Calculated properties

Compound & Space group & Theory & Result \\
\hline
Mo$_2$S & #129 & r2SCAN+rVV10 & cell volume per atom 16 Å³ per atom \\
(SOBr$_2$)(SO$_2$Cl$_2$) & #2 & r2SCAN+D4 & density ρ 2.60 g/cc; energy above the convex hull of competing phases 16 meV per atom \\